Computed values

Formula; Symmetry; Method; Result
CaInAlF6 (calcium indium aluminum fluoride); P312; r²SCAN with spin–orbit coupling; "spin-splitting energy ΔE (VB) 2 meV; conduction-band spin splitting Δc 0.00 meV; CB spin-splitting coefficient α 0.08 eV Å"
YAgSiS4; P2_1/m; r²SCAN with spin–orbit coupling; "spin-splitting energy ΔE (VB) 0.00 meV; linear spin-splitting coefficient for holes 0.00 eV Å; conduction-band spin splitting Δc 0.00 meV; CB spin-splitting coefficient α 0.00 eV Å"
YAsO3; R3m; r²SCAN with spin–orbit coupling; "spin-splitting energy ΔE (VB) 11 meV; conduction-band spin splitting Δc 0.00 meV; CB spin-splitting coefficient α 0.07 eV Å"
TlCuThTe3 (thallium copper thorium telluride); Cmcm; r²SCAN with spin–orbit coupling; "spin-splitting energy ΔE (VB) 0.00 meV; linear spin-splitting coefficient for holes 0.00 eV Å; conduction-band spin splitting Δc 0.00 meV; CB spin-splitting coefficient α 0.00 eV Å"
ThFe4P12 (thorium iron phosphide); Im-3; r²SCAN with spin–orbit coupling; "spin-splitting energy ΔE (VB) 0.00 meV; linear spin-splitting coefficient for holes 0.00 eV Å; conduction-band spin splitting Δc 0.00 meV; CB spin-splitting coefficient α 0.00 eV Å"
PaO2Br; Cmcm; r²SCAN with spin–orbit coupling; "spin-splitting energy ΔE (VB) 0.00 meV; linear spin-splitting coefficient for holes 0.00 eV Å; conduction-band spin splitting Δc 0.00 meV; CB spin-splitting coefficient α 0.00 eV Å"
SrGaAlS4; P4/nbm; r²SCAN with spin–orbit coupling; "spin-splitting energy ΔE (VB) 0.00 meV; linear spin-splitting coefficient for holes 0.00 eV Å; conduction-band spin splitting Δc 0.00 meV; CB spin-splitting coefficient α 0.00 eV Å"
Pb5S2I6; C2/m; r²SCAN with spin–orbit coupling; "spin-splitting energy ΔE (VB) 0.00 meV; linear spin-splitting coefficient for holes 0.00 eV Å; conduction-band spin splitting Δc 0.00 meV; CB spin-splitting coefficient α 0.00 eV Å"
K2GaAlTe4 (potassium gallium aluminum telluride); I-4; r²SCAN with spin–orbit coupling; "spin-splitting energy ΔE (VB) 24 meV; linear spin-splitting coefficient for holes 0.36 eV Å; conduction-band spin splitting Δc 37 meV; CB spin-splitting coefficient α 0.17 eV Å"
NH3; P213; r²SCAN with spin–orbit coupling; "spin-splitting energy ΔE (VB) 0.00 meV; conduction-band spin splitting Δc 0.00 meV"
C34H26O4; P-1; r²SCAN with spin–orbit coupling; "spin-splitting energy ΔE (VB) 0.00 meV; linear spin-splitting coefficient for holes 0.00 eV Å; conduction-band spin splitting Δc 0.00 meV; CB spin-splitting coefficient α 0.00 eV Å"
C7H5FO3; P2_1/c; r²SCAN with spin–orbit coupling; "spin-splitting energy ΔE (VB) 0.00 meV; linear spin-splitting coefficient for holes 0.00 eV Å; conduction-band spin splitting Δc 0.00 meV; CB spin-splitting coefficient α 0.00 eV Å"